PBEsol+DMFT at 600 K with a fixed double counting gives Ni16Mn6P7 (space group #225) a magnetic-ion character at the poorer band edge in DMFT, set to 0 if gapless or if a wide band determines the gap of 0.00 %.
r²SCAN+DMFT at 600 K with a fixed double counting predicts that NiPd6Cu7 (space group R-3) (double counting: fixed, bands: r2scan, kelvin: 600) has a magnetic-ion character at the poorer band edge in DMFT, set to 0 if gapless or if a wide band determines the gap of 0.00 %.
PBEsol+DMFT at 600 K with a fixed double counting gives FeIr4 (space group I4/m) a magnetic-ion character at the poorer band edge in DMFT, set to 0 if gapless or if a wide band determines the gap of 0.00 %.
PBEsol+DMFT at 600 K with a fixed double counting gives GaCo5Mn4 (space group #123) a magnetic-ion character at the poorer band edge in DMFT, set to 0 if gapless or if a wide band determines the gap of 0.00 % and a mean persistent Mn moment (DMFT) of 3.28 μ_B.